r²SCAN run on ordered Sn0.6Si0.4 (space group R3m, #160) finished: cell volume V (hexagonal axes, 30 atoms) = 861.0 Å³
PET-MAD-S 1.6 (machine-learned potential) run on ilmenite-type zinc metastannate finished: volume of the conventional unit cell (hexagonal axes) = 341.9 Å³, number of atoms in the cell = 30
r²SCAN+rVV10 run on Ag3AuGa4Te8 (silver gold gallium telluride) (space group P2221, #17) finished: unit cell volume = 959.4 Å³, number of formula units Z = 2
r²SCAN run on Pt2ZnAl (space group P4/mmm) finished: unit-cell volume = 56.88 Å³, number of formula units Z = 1
MACE-MPA-0 (machine-learned potential) run on Bi2InGaO6 (bismuth indium gallium oxide) (space group P-6m2, #187) finished: volume of the conventional unit cell = 147.3 Å³, number of formula units Z = 1
r²SCAN run on Zr2Ta3Hg2C4 (zirconium tantalum mercury carbide) (space group P-3m1, #164) finished: unit-cell volume (Z = 1) = 158.0 Å³
PET-MAD-S 1.6 (machine-learned potential) run on vacancy-ordered double perovskite cesium hexabromotellurate (space group Fm-3m, #225) finished: volume of the unit cell (Z = 4) = 1349 Å³, volume per atom = 37.47 Å³
PBE run on ordered NaPbCl1.5I1.5 (space group P-4m2, #115) finished: cell volume V = 427.1 Å³, number of atoms in the cell = 10
PBE run on InGa2N2Sb (space group P3m1, #156) finished: volume of the conventional unit cell = 105.9 Å³, number of atoms in the cell = 6
PBEsol run on Na4HI3 (space group Pm-3m, #221) finished: unit cell volume = 242.9 Å³, number of atoms in the cell = 8
vdW-DF3-opt2 run on VCo (space group Cmmm) finished: volume of the unit cell (Z = 2) = 45.50 Å³
r²SCAN+SOC run on NbWAl (space group Imma) finished: unit-cell volume (12 atoms) = 198.4 Å³, volume per atom = 16.53 Å³